DFT results

| Compound | Method | Remark | Result |
|---|---|---|---|
| crystalline HfNbN2 on amorphous HfSiO4 | r²SCAN | a learned potential made the glass; this method failed its lab check | EWF 5.234 eV |
| crystalline Zr3ScC4/a-Al2O3 gate stack, interfacial oxygen 2 nm⁻² | r²SCAN | a learned potential made the glass; this method failed its lab check | EWF 3.606 eV |
| TiZn/a-ZrO2 gate stack | r²SCAN | a learned potential made the glass; this method failed a lab check: effective work function on HfO₂ | EWF 3.856 eV |
| Zr3Ba on amorphous HfO2 | r²SCAN | a learned potential made the glass; this method failed a lab check: effective work function on HfO₂ | EWF 3.334 eV |
| GaLu/a-Al2O3 gate stack | r²SCAN | a learned potential made the glass; this method failed a lab check: effective work function on HfO₂ | EWF 3.514 eV |
| NbTi on amorphous HfSiO4 | r²SCAN | a learned potential made the glass; this method failed a lab check: effective work function on HfO₂ | EWF 4.019 eV |
| AlSc/a-HfSiO4 gate stack | r²SCAN | a learned potential made the glass; this method failed a lab check: effective work function on HfO₂ | EWF 3.730 eV |
| crystalline HfMo on amorphous Al2O3 | r²SCAN | a learned potential made the glass; this method failed its lab check | EWF 3.722 eV |
| AuHf/a-HfO2 gate stack | r²SCAN | a learned potential made the glass; this method failed a lab check: effective work function on HfO₂ | EWF 3.59 eV |
| largely disordered AgZr/a-ZrO2 gate stack, interfacial oxygen 4.5 nm⁻² | r²SCAN | a learned potential made the glass; this method failed its lab check | EWF 3.540 eV |
| AgNi/a-HfO2 gate stack | r²SCAN | a learned potential made the glass; this method failed a lab check: effective work function on HfO₂ | EWF 4.081 eV |
| crystalline W3Ca/a-Al2O3 gate stack, interfacial oxygen 4.5 nm⁻² | r²SCAN | a learned potential made the glass; this method failed its lab check | EWF 3.250 eV |
| CrRh/a-HfO2 gate stack | r²SCAN | a learned potential made the glass; this method failed a lab check: effective work function on HfO₂ | EWF 4.339 eV |
| Ru3W/a-HfO2 gate stack | r²SCAN | a learned potential made the glass; this method failed a lab check: effective work function on HfO₂ | EWF 4.327 eV |
| Ta3W/a-SiO2 gate stack | r²SCAN | a learned potential made the glass | EWF 4.146 eV; workfunction of the detached gate metal 3.896 eV |
| Pt3Mo/a-HfO2 gate stack | r²SCAN | a learned potential made the glass; this method failed a lab check: effective work function on HfO₂ | EWF 4.72 eV |
| Ti3Tl/a-Al2O3 gate stack | r²SCAN | a learned potential made the glass; this method failed a lab check: effective work function on HfO₂ | EWF 3.884 eV |
| Pb3Ti/a-Al2O3 gate stack | r²SCAN | a learned potential made the glass; this method failed a lab check: effective work function on HfO₂ | EWF 3.926 eV |
| BiTi/a-ZrO2 gate stack | r²SCAN | a learned potential made the glass; this method failed a lab check: effective work function on HfO₂ | EWF 3.911 eV |
| Ir3Sb on amorphous SiO2 | r²SCAN | a learned potential made the glass | EWF 4.688 eV; workfunction of the detached gate metal 4.511 eV; work of adhesion Wad for rigid separation 0.237 J/m2 |